Tl2SCl6 [No. 71] by HISS -> unit-cell volume 476.4 Å³, number of formula units Z 2, volume per atom 26.47 Å³
Sc2PtSi [No. 225] by r2SCAN -> unit-cell volume (16 atoms) 287.7 Å³
PbSiO4 [No. 141] by r2SCAN -> unit-cell volume (Z = 4) 278.6 Å³
C7H8N4S [P21] by rVV10 -> unit-cell volume (40 atoms) 398.2 Å³
Cu2VO3(PO4) [No. 8] by PBEsol -> unit-cell volume 269.1 Å³, number of formula units Z 2
PrFe2C2 [No. 139] by PET-OMat-S (machine-learned potential) -> unit-cell volume (Z = 2) 122.0 Å³
BaMg2In4Ga [No. 166] by r2SCAN -> unit-cell volume (hexagonal axes, Z = 3) 659.5 Å³
RuSi2 [Fm-3m] by PET-OMat-S (machine-learned potential) -> unit-cell volume 183.1 Å³, number of atoms in the cell 12